Calculated properties

We ran PBEsol on Mn2Fe4Al3In3 (I4/mmm) (remark: doubtful: the cell and its end members may not have kept one structure) and found that its mixing energy relative to MnFe2Al3 and MnFe2In3 in the P4/mmm structure is 95.58 meV per atom.